[r²SCAN] Al1 Lu3 O6 (space group Cmc2₁, orthorhombic): isochoric heat capacity (50 K) = 33 J/(mol K), isochoric heat capacity (100 K) = 80 J/(mol K), isochoric heat capacity (200 K) = 150 J/(mol K), isochoric heat capacity (298 K) = 190 J/(mol K), isochoric heat capacity (600 K) = 231 J/(mol K), isochoric heat capacity (1000 K) = 242 J/(mol K)
[r²SCAN] O4 Pd3 Tl1 (space group Fm3̄m, cubic): isochoric heat capacity (50 K) = 37.6 J/(mol K), isochoric heat capacity (100 K) = 73.6 J/(mol K), isochoric heat capacity (200 K) = 124.0 J/(mol K), isochoric heat capacity (298 K) = 154.4 J/(mol K), isochoric heat capacity (600 K) = 185.6 J/(mol K), isochoric heat capacity (1000 K) = 194.4 J/(mol K)
[r2SCAN+U] Mn1 O4 Sn1 (space group Cmmm, orthorhombic): isochoric heat capacity (50 K) = 9.6 J/(mol K), isochoric heat capacity (100 K) = 35.4 J/(mol K), isochoric heat capacity (200 K) = 81.0 J/(mol K), isochoric heat capacity (298 K) = 107.4 J/(mol K), isochoric heat capacity (600 K) = 136.2 J/(mol K), isochoric heat capacity (1000 K) = 144.6 J/(mol K)
[r²SCAN] Ga1 O6 Rh1 Zn3 (space group R3m, rhombohedral): isochoric heat capacity (50 K) = 30 J/(mol K), isochoric heat capacity (100 K) = 82 J/(mol K), isochoric heat capacity (200 K) = 164 J/(mol K), isochoric heat capacity (298 K) = 209 J/(mol K), isochoric heat capacity (600 K) = 254 J/(mol K), isochoric heat capacity (1000 K) = 267 J/(mol K)
[r²SCAN] α-zinc orthovanadate (Zn3V2O8): isochoric heat capacity (50 K) = 36 J/(mol K), isochoric heat capacity (100 K) = 107 J/(mol K), isochoric heat capacity (200 K) = 198 J/(mol K), isochoric heat capacity (298 K) = 244 J/(mol K), isochoric heat capacity (600 K) = 298 J/(mol K), isochoric heat capacity (1000 K) = 313 J/(mol K)
[r2SCAN+rVV10] (C4H8N10)Cl2·2H2O (space group P-1): isochoric heat capacity (50 K) = 72 J/(mol K), isochoric heat capacity (100 K) = 147 J/(mol K), isochoric heat capacity (200 K) = 246 J/(mol K), isochoric heat capacity (298 K) = 324 J/(mol K), isochoric heat capacity (600 K) = 489 J/(mol K), isochoric heat capacity (1000 K) = 594 J/(mol K)
[r²SCAN] sulvanite-type copper tantalum sulfide (Cu3TaS4): isochoric heat capacity (50 K) = 52.8 J/(mol K), isochoric heat capacity (100 K) = 109.6 J/(mol K), isochoric heat capacity (200 K) = 162.4 J/(mol K), isochoric heat capacity (298 K) = 180.8 J/(mol K), isochoric heat capacity (600 K) = 194.4 J/(mol K), isochoric heat capacity (1000 K) = 197.6 J/(mol K)
[r2SCAN+rVV10] MgSO₃·6H₂O (space group R3, rhombohedral): isochoric heat capacity (50 K) = 48 J/(mol K), isochoric heat capacity (100 K) = 113 J/(mol K), isochoric heat capacity (200 K) = 207 J/(mol K), isochoric heat capacity (298 K) = 276 J/(mol K), isochoric heat capacity (600 K) = 386 J/(mol K), isochoric heat capacity (1000 K) = 453 J/(mol K)
[r²SCAN] silver hexafluorogermanate (Ag₂GeF₆) (space group P2₁/c, monoclinic): isochoric heat capacity (50 K) = 65.7 J/(mol K), isochoric heat capacity (100 K) = 109.8 J/(mol K), isochoric heat capacity (200 K) = 163.8 J/(mol K), isochoric heat capacity (298 K) = 189.9 J/(mol K), isochoric heat capacity (600 K) = 214.2 J/(mol K), isochoric heat capacity (1000 K) = 220.5 J/(mol K)
[r2SCAN+rVV10] Au3 K3 Sb2 (space group R3̄m, rhombohedral): isochoric heat capacity (50 K) = 117.6 J/(mol K), isochoric heat capacity (100 K) = 168.8 J/(mol K), isochoric heat capacity (200 K) = 190.4 J/(mol K), isochoric heat capacity (298 K) = 195.2 J/(mol K), isochoric heat capacity (600 K) = 198.4 J/(mol K), isochoric heat capacity (1000 K) = 199.2 J/(mol K)
[r²SCAN] PdSn4 (space group Ccce): isochoric heat capacity (50 K) = 68.5 J/(mol K), isochoric heat capacity (100 K) = 104.5 J/(mol K), isochoric heat capacity (200 K) = 119.0 J/(mol K), isochoric heat capacity (298 K) = 122.0 J/(mol K), isochoric heat capacity (600 K) = 124.0 J/(mol K), isochoric heat capacity (1000 K) = 124.5 J/(mol K)
[r2SCAN+rVV10] RbMgAuSe2 (space group Cmme): isochoric heat capacity (50 K) = 63.0 J/(mol K), isochoric heat capacity (100 K) = 92.0 J/(mol K), isochoric heat capacity (200 K) = 113.0 J/(mol K), isochoric heat capacity (298 K) = 119.0 J/(mol K), isochoric heat capacity (600 K) = 123.5 J/(mol K), isochoric heat capacity (1000 K) = 124.0 J/(mol K)
[r2SCAN+rVV10] Bi2 F12 Zn1 (space group P1̄, triclinic): isochoric heat capacity (50 K) = 81 J/(mol K), isochoric heat capacity (100 K) = 174 J/(mol K), isochoric heat capacity (200 K) = 272 J/(mol K), isochoric heat capacity (298 K) = 315 J/(mol K), isochoric heat capacity (600 K) = 357 J/(mol K), isochoric heat capacity (1000 K) = 368 J/(mol K)
[r²SCAN] BaB2O4 (space group R-3c): isochoric heat capacity (50 K) = 28.7 J/(mol K), isochoric heat capacity (100 K) = 56.0 J/(mol K), isochoric heat capacity (200 K) = 85.4 J/(mol K), isochoric heat capacity (298 K) = 106.4 J/(mol K), isochoric heat capacity (600 K) = 143.5 J/(mol K), isochoric heat capacity (1000 K) = 161.0 J/(mol K) [expt.: BaB2O4 (β, R3c): heat capacity 111 J/(mol K) (single crystal, 298 K)]
[r2SCAN+rVV10] Cd2 Sb2 Sr1 (space group P3̄m1, trigonal): isochoric heat capacity (50 K) = 68.0 J/(mol K), isochoric heat capacity (100 K) = 104.0 J/(mol K), isochoric heat capacity (200 K) = 119.0 J/(mol K), isochoric heat capacity (298 K) = 122.0 J/(mol K), isochoric heat capacity (600 K) = 124.0 J/(mol K), isochoric heat capacity (1000 K) = 124.5 J/(mol K)
[r2SCAN+rVV10] F5 Sb1 Sn1 (space group Pbcm, orthorhombic): isochoric heat capacity (50 K) = 49.0 J/(mol K), isochoric heat capacity (100 K) = 95.2 J/(mol K), isochoric heat capacity (200 K) = 139.3 J/(mol K), isochoric heat capacity (298 K) = 156.1 J/(mol K), isochoric heat capacity (600 K) = 169.4 J/(mol K), isochoric heat capacity (1000 K) = 172.9 J/(mol K)
[r2SCAN+rVV10] Pt1 S4 Sn1 (space group C2/m, monoclinic): isochoric heat capacity (50 K) = 25.8 J/(mol K), isochoric heat capacity (100 K) = 66.6 J/(mol K), isochoric heat capacity (200 K) = 115.8 J/(mol K), isochoric heat capacity (298 K) = 132.6 J/(mol K), isochoric heat capacity (600 K) = 145.2 J/(mol K), isochoric heat capacity (1000 K) = 148.2 J/(mol K)
[r2SCAN+U] colquiriite-type LiCaNiF₆: isochoric heat capacity (50 K) = 28.8 J/(mol K), isochoric heat capacity (100 K) = 83.7 J/(mol K), isochoric heat capacity (200 K) = 156.6 J/(mol K), isochoric heat capacity (298 K) = 187.2 J/(mol K), isochoric heat capacity (600 K) = 214.2 J/(mol K), isochoric heat capacity (1000 K) = 220.5 J/(mol K)
[r2SCAN+U] O6 Ta3 Ti1 (space group R3̄, rhombohedral): isochoric heat capacity (50 K) = 22 J/(mol K), isochoric heat capacity (100 K) = 73 J/(mol K), isochoric heat capacity (200 K) = 152 J/(mol K), isochoric heat capacity (298 K) = 192 J/(mol K), isochoric heat capacity (600 K) = 232 J/(mol K), isochoric heat capacity (1000 K) = 243 J/(mol K)
[r2SCAN+rVV10] Bi2SnSe4 (space group R-3m): isochoric heat capacity (50 K) = 95.2 J/(mol K), isochoric heat capacity (100 K) = 145.6 J/(mol K), isochoric heat capacity (200 K) = 166.6 J/(mol K), isochoric heat capacity (298 K) = 170.8 J/(mol K), isochoric heat capacity (600 K) = 173.6 J/(mol K), isochoric heat capacity (1000 K) = 174.3 J/(mol K)
[r2SCAN+rVV10] Al2 Ba2 Ca1 P4 (space group C2/m, monoclinic): isochoric heat capacity (50 K) = 53.1 J/(mol K), isochoric heat capacity (100 K) = 117.9 J/(mol K), isochoric heat capacity (200 K) = 181.8 J/(mol K), isochoric heat capacity (298 K) = 202.5 J/(mol K), isochoric heat capacity (600 K) = 218.7 J/(mol K), isochoric heat capacity (1000 K) = 222.3 J/(mol K)
[r²SCAN] Au2 Ba1 Ge1 S4 (space group C222₁, orthorhombic): isochoric heat capacity (50 K) = 76.0 J/(mol K), isochoric heat capacity (100 K) = 121.6 J/(mol K), isochoric heat capacity (200 K) = 167.2 J/(mol K), isochoric heat capacity (298 K) = 183.2 J/(mol K), isochoric heat capacity (600 K) = 195.2 J/(mol K), isochoric heat capacity (1000 K) = 197.6 J/(mol K)
[r2SCAN+U] CaZnNiF6 (space group P42nm): isochoric heat capacity (50 K) = 34.2 J/(mol K), isochoric heat capacity (100 K) = 93.6 J/(mol K), isochoric heat capacity (200 K) = 165.6 J/(mol K), isochoric heat capacity (298 K) = 193.5 J/(mol K), isochoric heat capacity (600 K) = 216.0 J/(mol K), isochoric heat capacity (1000 K) = 221.4 J/(mol K)
[r2SCAN+rVV10] Ca1 Sb4 Te7 (space group P3̄m1, trigonal): isochoric heat capacity (50 K) = 169 J/(mol K), isochoric heat capacity (100 K) = 252 J/(mol K), isochoric heat capacity (200 K) = 286 J/(mol K), isochoric heat capacity (298 K) = 293 J/(mol K), isochoric heat capacity (600 K) = 298 J/(mol K), isochoric heat capacity (1000 K) = 299 J/(mol K)